Calculated properties

r2SCAN+rVV10 with HSE06 band edges gives NiPS3 (001)/MoSe2 (0001) a valence band lineup (NiPS3 measured from MoSe2) of -1.48 eV and a conduction band lineup (NiPS3 measured from MoSe2) of 0.11 eV.
r2SCAN+rVV10 predicts that AlInP2 (112) [zincblende (110)]/InGaP2 (112) [zincblende (110)], coincidence cell 2 (remark: not checked against measurements) has a valence band lineup (AlInP2 measured from InGaP2) of -0.24 eV and a conduction band lineup (AlInP2 measured from InGaP2) of 0.18 eV.
r2SCAN+rVV10 with HSE06 band edges predicts that Fd-3m Si(100) on Ima2 Ba2In2O5(100) has a valence band lineup (Si measured from Ba2In2O5) of 1.39 eV and a conduction band lineup (Si measured from Ba2In2O5) of 0.32 eV.
r2SCAN+rVV10 with HSE06 band edges gives CaGe2O5 (010)/BiOBr (001) a valence band lineup (CaGe2O5 measured from BiOBr) of -1.56 eV.
HSE06 predicts that Ge (110)/AlP (110) has a valence band lineup (Ge measured from AlP) of 1.79 eV.
r2SCAN+rVV10 with HSE06 band edges predicts that Zr3GeO8 (101)/CsS (011) has a valence band lineup (Zr3GeO8 measured from CsS) of -2.22 eV and a conduction band lineup (Zr3GeO8 measured from CsS) of 0.795 eV.
r2SCAN+rVV10 with HSE06 band edges gives orthorhombic BiVO4 (010)/CdO (100) a valence band lineup (BiVO4 measured from CdO) of -1.27 eV and a conduction band lineup (BiVO4 measured from CdO) of 1.40 eV.
r2SCAN+rVV10 with HSE06 band edges gives Li2Se (110)/trigonal SiO2 (01-11) a valence band lineup (Li2Se measured from SiO2) of 3.37 eV and a conduction band lineup (Li2Se measured from SiO2) of -0.822 eV.
r2SCAN+rVV10 with HSE06 band edges gives MgSiAs2 (100)/MgGeP2 (100), coincidence cell 2 (remark: not checked against measurements) a valence band lineup (MgSiAs2 measured from MgGeP2) of 0.32 eV and a conduction band lineup (MgSiAs2 measured from MgGeP2) of 0.00 eV.
r2SCAN+rVV10 with HSE06 band edges predicts that Pnma SnSe(100) on P42/mnm SnO2(100), fit 2 has a valence band lineup (SnSe measured from SnO2) of 3.38 eV and a conduction band lineup (SnSe measured from SnO2) of 1.51 eV.
r2SCAN+rVV10 with HSE06 band edges gives MgO (100)/Li3PO4 (101) a valence band lineup (MgO measured from Li3PO4) of 1.48 eV and a conduction band lineup (MgO measured from Li3PO4) of 0.208 eV.
r2SCAN+rVV10 with HSE06 band edges predicts that Fm-3m LiBr(100) on F-43m BeSe(100) has a valence band lineup (LiBr measured from BeSe) of -2.25 eV and a conduction band lineup (LiBr measured from BeSe) of 0.548 eV.
r2SCAN+rVV10 with HSE06 band edges gives Sc2O2S (0001)/RbHoSe2 (0001) (remark: 4f levels left out) a valence band lineup (Sc2O2S measured from RbHoSe2) of -2.86 eV and a conduction band lineup (Sc2O2S measured from RbHoSe2) of -2.19 eV.
r2SCAN+rVV10 with HSE06 band edges gives Pn-3m SiC2N4(110) on Pbam Ca2SnO4(101) a valence band lineup (SiC2N4 measured from Ca2SnO4) of -0.32 eV and a conduction band lineup (SiC2N4 measured from Ca2SnO4) of 0.77 eV.
r2SCAN+rVV10 with HSE06 band edges predicts that LaOCl (001)/NdOCl (001) (remark: 4f levels left out) has a valence band lineup (LaOCl measured from NdOCl) of -0.215 eV and a conduction band lineup (LaOCl measured from NdOCl) of -0.552 eV.
r2SCAN+rVV10 with HSE06 band edges gives F-43m BN(110) on Pnma ScAlO3(001) a valence band lineup (BN measured from ScAlO3) of 1.06 eV and a conduction band lineup (BN measured from ScAlO3) of 0.32 eV.
r2SCAN+rVV10 with HSE06 band edges gives MgGeAs2 (101)/AgAlSe2 (101), coincidence cell 3 (remark: this method missed its lab check) a valence band lineup (MgGeAs2 measured from AgAlSe2) of 0.57 eV and a conduction band lineup (MgGeAs2 measured from AgAlSe2) of -0.23 eV.
r2SCAN+rVV10 predicts that ZnSe (110)/ZnSnP2 (110) (remark: not checked against measurements) has a valence band lineup (ZnSe measured from ZnSnP2) of -0.49 eV and a conduction band lineup (ZnSe measured from ZnSnP2) of 0.00 eV.
r2SCAN+rVV10 with HSE06 band edges predicts that BeO (10-10)/FeAs2 (101), coincidence cell 2 has a valence band lineup (BeO measured from FeAs2) of -3.48 eV and a conduction band lineup (BeO measured from FeAs2) of 4.79 eV.
r2SCAN+rVV10 with HSE06 band edges gives PdS (110)/Y2SiO5 (20-1) a valence band lineup (PdS measured from Y2SiO5) of 0.79 eV and a conduction band lineup (PdS measured from Y2SiO5) of -4.89 eV.
r2SCAN+rVV10 gives AlInP2 (112) [zincblende (110)]/ZnSnAs2 (110), coincidence cell 3 (remark: not checked against measurements) a valence band lineup (AlInP2 measured from ZnSnAs2) of -0.80 eV and a conduction band lineup (AlInP2 measured from ZnSnAs2) of 0.73 eV.
r2SCAN+rVV10 with HSE06 band edges gives RbSmS2 (10-14)/InP (110) (remark: 4f levels left out) a valence band lineup (RbSmS2 measured from InP) of -0.833 eV and a conduction band lineup (RbSmS2 measured from InP) of 0.875 eV.
r2SCAN+rVV10 with HSE06 band edges gives GdGaO3 (110)/hexagonal MoS2 (0001) (remark: 4f levels left out) a valence band lineup (GdGaO3 measured from MoS2) of -2.17 eV and a conduction band lineup (GdGaO3 measured from MoS2) of 2.21 eV.
r2SCAN+rVV10 with HSE06 band edges gives RbLuO2 (0001)/ZnF2 (101) a valence band lineup (RbLuO2 measured from ZnF2) of 4.89 eV and a conduction band lineup (RbLuO2 measured from ZnF2) of 3.91 eV.
r2SCAN+rVV10 with HSE06 band edges predicts that CoCr2O4 (100)/ZnCr2O4 (100) has a valence band lineup (CoCr2O4 measured from ZnCr2O4) of 0.289 eV and a conduction band lineup (CoCr2O4 measured from ZnCr2O4) of -0.113 eV.
r2SCAN+rVV10 with dielectric-dependent hybrid r2SCAN band edges gives SiC (110) (F-43m)/BP (110) a valence band lineup (SiC measured from BP) of -1.79 eV.
r2SCAN+rVV10 with HSE06 band edges predicts that BaZrO3 (110)/LaSb5O12 (10-14) has a valence band lineup (BaZrO3 measured from LaSb5O12) of 0.626 eV and a conduction band lineup (BaZrO3 measured from LaSb5O12) of 0.601 eV.
r2SCAN+rVV10 with HSE06 band edges gives Fm-3m MgO(100) on Pmn21 Ag3PS4(100) a valence band lineup (MgO measured from Ag3PS4) of -0.335 eV and a conduction band lineup (MgO measured from Ag3PS4) of 4.06 eV.
r2SCAN+rVV10 with HSE06 band edges gives AlGaN2 (100) [wurtzite (11-20)]/CaWO4 (001) a valence band lineup (AlGaN2 measured from CaWO4) of 1.74 eV and a conduction band lineup (AlGaN2 measured from CaWO4) of 0.54 eV.
r2SCAN+rVV10 with HSE06 band edges predicts that Cu3NbSe4 (110)/AlGaAs2 (112) [zincblende (110)] has a valence band lineup (Cu3NbSe4 measured from AlGaAs2) of -0.37 eV and a conduction band lineup (Cu3NbSe4 measured from AlGaAs2) of 0.03 eV.
r2SCAN+rVV10 with HSE06 band edges predicts that In4Sn3O12 (100)/CaCO3 (21-34) has a valence band lineup (In4Sn3O12 measured from CaCO3) of 0.359 eV and a conduction band lineup (In4Sn3O12 measured from CaCO3) of -3.99 eV.
r2SCAN+rVV10 with HSE06 band edges predicts that P63/mmc LiO(10-10) on P21/c SrNb2O6(011) has a valence band lineup (LiO measured from SrNb2O6) of 1.05 eV and a conduction band lineup (LiO measured from SrNb2O6) of 0.90 eV.